Simulation summary

r2SCAN meta-GGA predicts that the XPS Nb 3d signal of AlCNb2 MAX phase (reference: niobium, in space group 229) has a Fermi-referenced EB of 203.37 eV, a XPS chemical shift of 1.07 eV, a core-level shift excluding final-state screening of 1.00 eV and a final-state relaxation component of ΔBE of 0.08 eV.
r2SCAN+rVV10 predicts that cubic HoHg(110) with an orthorhombic PtGe2(110) overlayer has a work of separation W_sep of 2.00 J/m², a minimum distance across the interface d_min of 2.74 Å and a contact potential difference of 0.655 eV.